Simulation summary

According to DFT-r2SCAN, Mn$_6$Co$_6$BP$_5$ (Pm) has a cell volume (Z = 2) of 397.1 Å³ and a volume per atom of 11.03 Å³.